Calculated properties

With RPBE, we obtain for the (001) surface plane of Ti2Zn2Al (I4/mmm) a CO adsorption energy (RPBE) of -0.42 eV.

With RPBE, we obtain for the (100) surface plane of Zr2ZnAs (P21/m) a CO adsorption energy (RPBE) of -1.355 eV.